CsRbMn2Br6 (P-6m2) by HISS (remark: not the ground state) -> unit-cell volume (10 atoms) 332.1 Å³
Ni5Te4 (#87) by r2SCAN -> unit cell volume (Z = 2) 327.6 Å³
HfGeTe (#129) by PBEsol -> unit cell volume (6 atoms) 124.1 Å³
BaInPdCd (#160) by HSE06 -> unit cell volume (hexagonal axes) 349.7 Å³, number of formula units Z 3
HfOTe (#156) by r2SCAN+rVV10 -> volume of the conventional unit cell 59.36 Å³, number of atoms in the cell 3, volume per atom 19.79 Å³
Rb4Sn3GeSb2Bi2 (Cm) by PBEsol -> unit cell volume 904.6 Å³, number of atoms in the cell 24
SrAg4Zn (P-6m2) by MACE-MPA-0 (machine-learned potential) -> unit cell volume 132.6 Å³, number of atoms in the cell 6
RaSrB2O5 (#125) by r2SCAN -> cell volume V 235.8 Å³, number of formula units Z 2